Simulation summary

Calculations on Hf3Rh2CuAl3 (P-62m, hexagonal) with DFT (r2SCAN) yield a bulk elastic modulus of 160 GPa.

Calculations on Hf3Cu2Zn4 (C2/m, monoclinic) with DFT (r2SCAN) yield a N(EF) of 0.75 per eV per atom.

With r²SCAN+rVV10 with HSE06 band edges, we obtain for a film of I4/mcm W5Si3(100) on Pbca HfO2(001) (remark: this method failed a lab check: a barrier's change between two metals on one substrate) an n-type barrier height of 1.21 eV and a p-type barrier height of 4.80 eV.

With hybrid DFT (HSE06), we obtain for KNaTeO4 (P2_1/m, monoclinic) a calculated VBM–CBM gap of 4.60 eV.